BaSr4Te5 in I4/mmm
functional: r2SCAN+rVV10
percent change in lattice parameter a per 1% change in volume: 0.33
% change in c per 1% change in cell volume: 0.33

YRu3Si2 in #191
functional: r²SCAN
percent change in lattice parameter a per 1% change in volume: 0.40
% change in c per 1% change in cell volume: 0.20

chalcopyrite silver gallium sulfide
functional: r²SCAN
percent change in lattice parameter a per 1% change in volume: 0.28
% change in c per 1% change in cell volume: 0.44

orthorhombic GeS2 in Fdd2
functional: r2SCAN+rVV10
percent change in lattice parameter a per 1% change in volume: 0.06
Δb/b (%) per 1% ΔV/V: 0.19
% change in c per 1% change in cell volume: 0.75